When La2YAu2 [P4/mbm] is calculated with DFT-r2SCAN, the total spin moment is 0.00 μB/formula unit. When EuCd2 [Imma] is calculated with DFT-PBEsol (remark: other calculations of this phase find no net moment), the total spin moment is 6.99 μB/formula unit. When Eu2Ge [Pnma] is calculated with DFT-PBE, the total spin moment is 14.00 μB/formula unit. We ran DFT-r2SCAN on Cu4O3 [I4_1/amd] (remark: other calculations of this phase find no net moment) and found that its total spin moment is 1.83 μB/formula unit. We ran DFT-r2SCAN on Mg3FePt12 [P4/mmm] (remark: the magnetic order is undecided) and found that its total spin moment is 0.00 μB/formula unit. We ran DFT-r2SCAN on V3ON [R-3] and found that its total spin moment is 0.07 μB/formula unit. When Fe5Co2 [R-3m] is calculated with OFR2, the total spin moment is 16.37 μB/formula unit. We ran DFT-r2SCAN on AcIr [Pnma] and found that its total spin moment is 0.00 μB/formula unit. When rutile manganese dioxide is calculated with DFT-r2SCAN, the total spin moment is 0.00 μB/formula unit. We ran TASK on CsAgRuCl6 [P312] (remark: another spin order may be lower) and found that its total spin moment is 2.00 μB/formula unit. We ran LDA+U on LiFeSnPbO6 [R3] (remark: doubtful: the result may owe much to the strain of another method's geometry; another spin order may be lower) and found that its total spin moment is 4.19 μB/formula unit. We ran RPBE on Ti4FeIr2Co [R-3m] (remark: another spin order may be lower) and found that its total spin moment is 2.30 μB/formula unit. We ran WC on Fe5Ir [Cmmm] and found that its total spin moment is 13.16 μB/formula unit. We ran DFT-PBEsol on B-type dysprosia (remark: 4f moments left out) and found that its total spin moment is 0.00 μB/formula unit. We ran DFT-PBE on NbNiB [Pnma] and found that its total spin moment is 0.00 μB/formula unit. We ran DFT-r2SCAN on gallium(III) oxide [Cc] and found that its total spin moment is 0.00 μB/formula unit. When In4SnBi2Te [P-42m] is calculated with r2SCAN+rVV10, the total spin moment is 0.00 μB/formula unit. We ran r2SCAN+rVV10 on RbCaBi [P4/nmm] and found that its total spin moment is 0.00 μB/formula unit. When Fe3Co4PtPd4 [Pmm2] is calculated with vdW-DF-C09 (remark: another spin order may be lower), the total spin moment is 17.11 μB/formula unit. We ran r2SCAN+U on Li2FeW3O12 [P-1] and found that its total spin moment is 0.00 μB/formula unit. When Ni3GeS5 [R-3m] is calculated with r2SCAN+rVV10 (remark: the magnetic order is undecided), the total spin moment is 1.00 μB/formula unit. We ran r2SCAN+rVV10 on MgHgS2 [P-4m2] and found that its total spin moment is 0.00 μB/formula unit. When BaPdP [P-6m2] is calculated with optB86b-vdW, the total spin moment is 0.00 μB/formula unit. When Sc2Ta4O2Se11 [P-1] is calculated with DFT-PBEsol, the total spin moment is 0.00 μB/formula unit. We ran DFT-PBE on BeCoNiGe [F-43m] and found that its total spin moment is 0.82 μB/formula unit. When Bi3Ta12WO36 [P1] is calculated with DFT-r2SCAN (remark: the magnetic order is undecided), the total spin moment is 3.00 μB/formula unit. We ran PBEsol+SOC on NdNi2Ge2 [I4/mmm] (remark: other calculations of this phase find no net moment) and found that its total spin moment is 3.51 μB/formula unit. When Mn2HfO6 [Pbcn] is calculated with r2SCAN+U, the total spin moment is 0.00 μB/formula unit. When iron disilicide [I4/mcm] is calculated with BLYP+SOC (remark: not the ground state), the total spin moment is 0.92 μB/formula unit. We ran DFT-r2SCAN on HoRu3B2 [P6/mmm] (remark: 4f moments left out) and found that its total spin moment is 0.00 μB/formula unit. When K4Pu3ZrO12 [Im-3m] is calculated with DFT-r2SCAN, the total spin moment is 0.00 μB/formula unit. We ran DFT-PBE on SrCaPtAs [P4/nmm] and found that its total spin moment is 0.00 μB/formula unit.